crystal, symmetry, functional, remark, result, experimental value
Si₂Se, "Pmmn, No. 59", rev-vdW-DF2, -, theoretical density 3.41 g cm⁻³; E_hull (compound itself excluded from the hull) 135 meV per atom, -
Au₈Ni, "I4/mmm, No. 139", r²SCAN, -, theoretical density 17.97 g cm⁻³; average distance from each atom to its closest neighbor 2.819 Å; a-axis length 8.713 Å; cell parameter along the c axis 3.979 Å; average nearest-neighbor distance at the 12-coordinate Au site 2.881 Å, -
amorphous PbO-SiO₂ (molar ratio 49.3:50.7), -, r2SCAN+rVV10, a learned potential made the glass, mass per unit volume 5.79 g cm⁻³, -
Pb₅Pt₃Na₂, "Cmc2₁, No. 36", r²SCAN, -, theoretical density 11.55 g cm⁻³; E_hull (compound itself excluded from the hull) 27 meV per atom; E_coh 3.64 eV/atom; N(EF) 0.47 per eV per atom, -
GaFe₃O₆, "C2/m, No. 12", r2SCAN+U, -, theoretical density 5.10 g cm⁻³; E_hull (compound itself excluded from the hull) 65 meV per atom, -
NbPO5, Ima2, r²SCAN, -, theoretical density 4.35 g cm⁻³; E_coh 5.84 eV/atom, -
Fe₃Mo₂Si, "P6₃/mmc, No. 194", OFR2, -, theoretical density 8.80 g cm⁻³; N(EF) 0.83 per eV per atom, -
Sc₄CS₂, "Cmmm, No. 65", r²SCAN, -, theoretical density 3.29 g cm⁻³; E_hull (compound itself excluded from the hull) 40 meV per atom; N(EF) 0.45 per eV per atom, -
LaMgNi4, F-43m, r²SCAN, -, theoretical density 7.45 g cm⁻³; E_hull (compound itself excluded from the hull) -11 meV per atom; E_coh 4.28 eV/atom; N(EF) 0.63 per eV per atom, -
AlRuCoSi, "F4̄3m, No. 216", r²SCAN, -, theoretical density 7.58 g cm⁻³; E_hull (compound itself excluded from the hull) 47 meV per atom; E_coh 5.41 eV/atom; N(EF) 0.25 per eV per atom, -
Ti2B, I4/mcm, r²SCAN, -, theoretical density 4.67 g cm⁻³; E_hull (compound itself excluded from the hull) 167 meV per atom; E_coh 5.61 eV/atom; N(EF) 0.91 per eV per atom, -
CuLaTeS, "P2₁/c, No. 14", r2SCAN+rVV10, -, theoretical density 6.44 g cm⁻³; E_hull (compound itself excluded from the hull) -27 meV per atom; E_coh 5.00 eV/atom, -
Zn₂Ca₅Sr₂As₂Se₆, "P3m1, No. 156", r2SCAN+rVV10, -, theoretical density 4.30 g cm⁻³; E_hull (compound itself excluded from the hull) 141 meV per atom; E_coh 4.15 eV/atom; N(EF) 0.20 per eV per atom, -
Ni₉CaO₁₀, "P4/mmm, No. 123", r2SCAN+U+rVV10, -, theoretical density 6.35 g cm⁻³; E_hull (compound itself excluded from the hull) 55 meV per atom, -
Pd₄Fe₂SeS₃, "Cm, No. 8", r²SCAN, -, theoretical density 7.67 g cm⁻³; E_coh 4.01 eV/atom; N(EF) 0.239 per eV per atom, -
AlEr₂La, "P4/mmm, No. 123", GGA-PBEsol, -, theoretical density 7.447 g cm⁻³; average distance from each atom to its closest neighbor 3.195 Å; a-axis length 3.524 Å; cell parameter along the c axis 8.986 Å; average nearest-neighbor distance at the 12-coordinate Al site 3.231 Å, -
amorphous La₀.₄Sr₀.₃₆Zr₀.₂₄O₁.₄₄, -, r2SCAN+rVV10, a learned potential made the glass, mass per unit volume 5.42 g cm⁻³, -
Ta₁₈EuLi₁₇O₃₅N, "Cm, No. 8", r²SCAN, -, theoretical density 9.67 g cm⁻³; E_hull (compound itself excluded from the hull) 52 meV per atom; E_coh 6.36 eV/atom, -
"amorphous zirconium yttrium hafnium oxynitride (Y/(Zr+Y+Hf) = 0.31, Hf/(Zr+Y+Hf) = 0.2, N/(N+O) = 0.11)", -, r2SCAN+rVV10, a learned potential made the glass, density (d) 6.100 g cm⁻³; modulus of elasticity 123.461 GPa; average number of nearest neighbors per cation 6.259; average distance between bonded atoms 2.188 Å; energy of formation -3.485 eV/atom, -
Cd2ZnSeSTe, Imm2, HSE, -, theoretical density 5.304 g cm⁻³; average distance from each atom to its closest neighbor 2.564 Å; average bond length from S to its 4 closest atoms 2.501 Å; average bond length from Se to its 4 closest atoms 2.580 Å, -
Al₃O₄, "C2/m, No. 12", r²SCAN, -, theoretical density 2.94 g cm⁻³; E_hull (compound itself excluded from the hull) 83 meV per atom; E_coh 6.23 eV/atom, -
rock-salt YbAs, -, r²SCAN, -, theoretical density 8.54 g cm⁻³, "density 8520 kg/m³ (NaCl structure, single crystal, X-ray lattice constants)"
"amorphous silicon lanthanum oxynitride (La/(Si+La) = 0.12, N/(N+O) = 0.63)", -, r2SCAN+rVV10, a learned potential made the glass, density (d) 3.413 g cm⁻³; modulus of elasticity 157.168 GPa; average number of nearest neighbors per cation 4.343; average distance between bonded atoms 1.873 Å; energy of formation -1.823 eV/atom, -
BiCdLi, "Pnma, No. 62", r2SCAN+D4, -, theoretical density 7.17 g cm⁻³; E_hull (compound itself excluded from the hull) 61 meV per atom; N(EF) 0.04 per eV per atom, -
Ru2VO6, P21, r2SCAN+U, -, theoretical density 6.26 g cm⁻³; E_hull (compound itself excluded from the hull) 13 meV per atom, -
Hf₄Sc₂RbB₁₀O₂, "P6̄m2, No. 187", r²SCAN, -, theoretical density 8.29 g cm⁻³; E_hull (compound itself excluded from the hull) 73 meV per atom; E_coh 6.75 eV/atom; N(EF) 0.23 per eV per atom, -
MgBa₄, "I4/mmm, No. 139", r²SCAN, -, theoretical density 3.30 g cm⁻³, -
Ga₂Cu₂Te₃Se, "C2, No. 5", r2SCAN+rVV10, -, theoretical density 5.92 g cm⁻³; E_hull (compound itself excluded from the hull) 12 meV per atom; E_coh 3.42 eV/atom, -
amorphous Si95Y5 oxynitride with 70% N, -, r2SCAN+rVV10, a learned potential made the glass, mass per unit volume 3.06 g cm⁻³, -
Ta3W2Sn2, I4/mmm, r²SCAN, -, theoretical density 14.47 g cm⁻³; E_coh 6.54 eV/atom; N(EF) 0.591 per eV per atom, -
Co₆V₇, "R3̄m, No. 166", r²SCAN, -, theoretical density 7.74 g cm⁻³, -
Ta₃MnO₆, "P6₃22, No. 182", r²SCAN, -, theoretical density 9.45 g cm⁻³; E_hull (compound itself excluded from the hull) 121 meV per atom; E_coh 6.91 eV/atom; N(EF) 0.20 per eV per atom, -